Computed values

cuspidine (Ca<sub>4</sub>Si<sub>2</sub>O<sub>7</sub>F<sub>2</sub>), P substituting for Si, at (0.35, 0.69, 0.88) on a 4e lattice site; r2SCAN with HSE06 band edges; (+/-) CTL above the VBM: 4.99 eV; (+/-) CTL below the CBM: 1.47 eV
Ca<sub>2</sub>VO<sub>4</sub>Cl [Pbcm, orthorhombic], La substituting for Ca, 4d position, fractional coordinates 0.36, 0.53, 0.25; r2SCAN with HSE06 band edges (remark: further charges may be stable); (+/0) CTL above the VBM: 3.91 eV
Na<sub>5</sub>Pr<sub>4</sub>Si<sub>4</sub>O<sub>16</sub>F [I-4, tetragonal], P substituting for Si; HSE06 (remark: 4f levels left out); (+/-) CTL above the VBM: 5.35 eV; (+/-) CTL below the CBM: 0.89 eV
bismuth orthoborate [P2<sub>1</sub>/c, monoclinic], O self-interstitial; HSE06 (remark: further charges may be stable); (0/2-) CTL above the VBM: 1.11 eV; (0/2-) CTL below the CBM: 3.32 eV
BiSnBS<sub>4</sub> [P2<sub>1</sub>, monoclinic], In substituting for Sn; HSE06; (+/-) CTL above the VBM: 1.01 eV; (+/-) CTL below the CBM: 1.04 eV
moganite (silicon dioxide), N substituting for O, frac. coords [0.21, 0.43, 0.69], Wyckoff symbol 8f; r2SCAN with HSE06 band edges; (+/0) CTL above the VBM: 1.35 eV; (+/0) CTL below the CBM: 6.42 eV; (0/-) CTL above the VBM: 3.72 eV; (0/-) CTL below the CBM: 4.05 eV
4H-SiC [P63mc], Sc on C's site, site 2b at 1/3 2/3 0.44; r2SCAN with HSE06 band edges (remark: further charges may be stable); (3+/2+) CTL above the VBM: 0.62 eV; (3+/2+) CTL below the CBM: 2.52 eV; (2+/+) CTL above the VBM: 1.10 eV; (2+/+) CTL below the CBM: 2.04 eV; (+/0) CTL below the CBM: 0.56 eV
Dy<sub>2</sub>OS<sub>2</sub> [P2<sub>1</sub>/c, monoclinic], S-on-O antisite defect; HSE06 (remark: 4f levels left out); (2+/0) CTL above the VBM: 0.69 eV; (2+/0) CTL below the CBM: 2.85 eV